Simulation summary

Crystal & Symmetry & System & Functional & Remark & Result & expt. \\
\hline
LiLuPtSn & F-43m & - & r²SCAN & - & softest optical mode frequency at q = 0 (negative if unstable) 120.3 cm⁻¹ & - \\
MnSn(BO3)2 & R-3 & - & r²SCAN+U & - & antiferromagnetic transition temperature 0.93 K; mean-field ordering temperature 2.1 K; Weiss constant θ -6.3 K; bandwidth of the spin-wave dispersion 0.41 meV; maximum magnon propagation speed 0.23 km/s; slowest magnon speed 0.08 km/s & - \\
Na2Ag2MnCl6 & C2/m & - & r²SCAN+U+rVV10 & - & 4d-projected electron count per Ag site in the occupied bands 9.9; centre of gravity of the occupied Ag 4d states with respect to the top of the valence band -1.77 eV; 3d-projected electron count per Mn site in the occupied bands 5.2; centre of gravity of the occupied Mn 3d states with respect to the top of the valence band -3.24 eV; 3p-projected electron count per Cl site in the occupied bands 5.7; centre of gravity of the occupied Cl 3p states with respect to the top of the valence band -2.81 eV & - \\
Rb2CrI5 & Cm & - & r²SCAN+U+rVV10 & - & net magnetization 0.00 Bohr magnetons per atom & - \\
Ti3RhZn2 & P4mm & - & r²SCAN & - & mean Ti Bader volume 12.5 Å3; mean Rh Bader volume 19.2 Å3; mean Zn Bader volume 16.9 Å3 & - \\
Sc2AuAl3 & R-3m & - & r²SCAN & - & reflectance (λ = 450 nm) 45 %; reflectance (λ = 550 nm) 53 %; reflectance (λ = 633 nm) 57 %; reflectance (λ = 650 nm) 57 % & - \\
Rb2Cd2O3 & P21/c & - & r²SCAN & - & electric field gradient (EFG) Vzz at rubidium nuclei 8.28 ×10²¹ V/m²; Rb quadrupolar asymmetry parameter ηQ 0.50; magnitude of the Rb quadrupole coupling constant 26.7 MHz; maximum rubidium nuclear quadrupole resonance (NQR) frequency 13.9 MHz; electric field gradient (EFG) Vzz at cadmium nuclei 9.27 ×10²¹ V/m²; Cd quadrupolar asymmetry parameter ηQ 0.12 & - \\
Mn3AlO6 & Ia-3 & - & r²SCAN+U & - & theoretical density 4.77 g/cm^3; energy relative to competing phases -10 meV atom⁻¹ & - \\
Cr2MnCo & F-43m & - & r²SCAN & - & ε2 at 3 eV excluding the intraband (Drude) term 27; ε2 at 5 eV excluding the intraband (Drude) term 8.4 & - \\
Na2SiH6 & P-3m1 & - & HSE06 & - & calculated electronic band gap 1.88 eV & - \\
yttrium aluminum garnet (Y3Al5O12) & - & 600 K & r²SCAN & - & third-order force as a percentage of the second-order force for classical thermal displacements 18; percent 4-phonon contribution to τ⁻¹ of heat-carrying phonons 5; coherences' conductivity κC as a percentage of total lattice thermal conductivity 27 & - \\
CaCo2Ge2 & I4/mmm & on the lattice of BaCo2Ge2 & PBEsol & - & mean nearest-neighbor separation 2.530 Å; Ca-site bond length averaged over the 22 nearest neighbours 3.613 Å & - \\
La2Pt4Ga3P & P-4m2 & - & r²SCAN & - & bulk elastic modulus 131 GPa & - \\
Cs2MgGeBr6 & Fm-3m & - & r²SCAN+rVV10 shifted to the HSE06 gap & - & direct optical absorption onset E_onset at 10 μm⁻¹ 3.67 eV; direct absorption coefficient at 589 nm 0.00 per μm; ideal solar cell efficiency η (thickness L = 0.5 μm, direct absorption) 0.9 % & - \\
Ba2Pd5Si4 & Fmmm & - & r²SCAN & - & electric field gradient (EFG) Vzz at barium nuclei 13.7 ×10²¹ V/m²; Ba quadrupolar asymmetry parameter ηQ 0.61; magnitude of the Ba quadrupole coupling constant 78.1 MHz; maximum barium nuclear quadrupole resonance (NQR) frequency 41.4 MHz; electric field gradient (EFG) Vzz at silicon nuclei 1.55 ×10²¹ V/m²; Si quadrupolar asymmetry parameter ηQ 0.28 & - \\
LiSi3N4 & Cmc21 & - & r²SCAN & - & formation energy from the elements -1.21 eV atom⁻¹ & - \\
Y3CuO6 & P-1 & (110) surface, 11.5 Å film & SevenNet-l3i5 (machine-learned potential) & - & surface energy σ 0.97 J/m^2 & - \\
(10-17) RbInO2 surface & R-3m & - & r²SCAN+rVV10 & - & surface energy σ 0.75 J/m^2 & - \\
NaUP3O11 & P21/c & - & r²SCAN & - & electric field gradient (EFG) Vzz at sodium nuclei -0.72 ×10²¹ V/m²; Na quadrupolar asymmetry parameter ηQ 0.64; magnitude of the Na quadrupole coupling constant 1.82 MHz; maximum sodium nuclear quadrupole resonance (NQR) frequency 0.971 MHz; electric field gradient (EFG) Vzz at uranium nuclei 98.4 ×10²¹ V/m²; U quadrupolar asymmetry parameter ηQ 0.08 & - \\
C23H40N2O5 & P1 & - & r²SCAN+rVV10 & - & closest H–N contact distance 1.02 Å; closest C–H contact distance 1.08 Å; closest C–O contact distance 1.22 Å & - \\
Sc3TeCl7 & P3m1 & - & HSE06 & - & calculated electronic band gap 3.20 eV & - \\
amorphous Sr50Si42Mg8 oxide & - & - & r²SCAN & a learned potential made the glass & formation energy per atom -3.155 eV atom⁻¹ & - \\
MgCu5Al2 & P4/mmm & - & r²SCAN & - & Cu 3d projected DOS at the Fermi level (states/eV per Cu atom) 0.079; Al 3p projected DOS at the Fermi level (states/eV per Al atom) 0.40 & - \\
RbCeSnSe3 & P21/m & - & r²SCAN+rVV10 & - & b-axis electron effective mass 0.17 m₀; me*[100] 1.1 m₀; electron effective mass perpendicular to the ab plane 3.4 m₀ & - \\
R-3m Bi2Te2Se(0001) on P63/mmc MoTe2(0001) & - & - & r²SCAN+rVV10 & - & ideal work of separation (W_sep) 0.28 J/m^2; minimum interfacial distance 3.80 Å; interfacial dipole energy 0.02 eV & - \\
Hg2Zn4S3Se3 & P3m1 & +2% uniaxial strain along [0001] & LDA & - & strain energy per atom 2.682 meV atom⁻¹; applied uniaxial stress (σ > 0 for tension) 2.041 GPa & - \\
Tl2O6BrCl & R3m & - & PBEsol & - & bulk elastic modulus 19 GPa & - \\
ZrPdGa2 & Pnma & - & r²SCAN & - & ε2 at 0.5 eV excluding the intraband (Drude) term 49; ε2 at 0.75 eV excluding the intraband (Drude) term 35; ε2 at 1 eV excluding the intraband (Drude) term 32; ε2 at 1.25 eV excluding the intraband (Drude) term 33; ε2 at 1.5 eV excluding the intraband (Drude) term 27; ε2 at 2 eV excluding the intraband (Drude) term 30 & - \\
Zr3C2S & P63/mmc & - & r²SCAN & - & atomic volume 14.7 Å³/atom & - \\
Y8NiGa2 & C2/m & - & r²SCAN & - & formation energy from the elements -0.29 eV atom⁻¹ & - \\
hexagonal FeSe & P63/mmc & - & r²SCAN+rVV10 & - & formation energy from the elements -0.26 eV atom⁻¹ & formation enthalpy = -75 kJ/mol (NiAs type, 298 K) \\
AgMgIn2Te4 & Fmm2 & - & r²SCAN+rVV10 & - & elastic tensor component C11 48.9 GPa; elastic tensor component C12 26.3 GPa; elastic tensor component C13 22.6 GPa; elastic tensor component C22 86.8 GPa; elastic tensor component C23 40.0 GPa; elastic tensor component C33 31.1 GPa & - \\